* NaIn4Br5 in Amm2: r2SCAN+rVV10 volume of the conventional unit cell 596.8 Å³, number of atoms in the cell 20
* Ga2Al3BAs6 in Cm: PET-OMAD-S (machine-learned potential) volume of the conventional unit cell (24 atoms) 508.1 Å³
* SiF₄ in I4̄3m: DFT-LDA volume of the conventional unit cell (Z = 2) 134.5 Å³
* Mo₃Ta in Cmmm: DFT (r2SCAN) volume of the conventional unit cell (8 atoms) 129.7 Å³
* Y₂Se₃ in Ia3̄: DFT (r2SCAN) volume of the conventional unit cell (Z = 16) 2327 Å³
* NiRuSc₂ in P4/mmm: DFT (PBEsol) volume of the conventional unit cell (4 atoms) 62.20 Å³
* TcTaSi in P6̄2m: DFT (r2SCAN) volume of the conventional unit cell 131.6 Å³, number of formula units Z 3, volume per atom 14.62 Å³
* TiZr₂NbO₈ in C2/m: MACE-MPA-0 (machine-learned potential) volume of the conventional unit cell 298.7 Å³, number of formula units Z 2
* Cr3GaC2 in P63/mmc: DFT (r2SCAN) volume of the conventional unit cell (12 atoms) 131.0 Å³
* Ag₂ClI in P3m1: DFT (r2SCAN) volume of the conventional unit cell 123.8 Å³, number of formula units Z 1, volume per atom 30.96 Å³
* CoNa₂O₃ in Cmcm: hybrid DFT (HSE06) volume of the conventional unit cell (24 atoms) 381.4 Å³
* W₆TaFeSe₁₆ in Amm2: r2SCAN+rVV10 volume of the conventional unit cell 999.8 Å³, number of atoms in the cell 48